Compound; Space group; System; Method; Average isomer shift relative to α-Fe [mm/s]
B2 Fe5 Nb1 Ti2; P4/mbm; iron-57 Mössbauer spectra; r²SCAN; -0.15
Sc4Fe7Ge6; Im-3m; 57Fe Mössbauer spectrum; r²SCAN; 0.18